First-principles data

At the DFT-HSE06 level, the Cl_O–V_Zr center in m-ZrO₂ (remark: Cl_O–v_Zr(+1) can rearrange into a lower defect; the host may rearrange around Cl_O–v_Zr(+1); Cl_O–v_Zr can rearrange into a lower defect) shows a magnetic moment (q = +1) of 0 μB.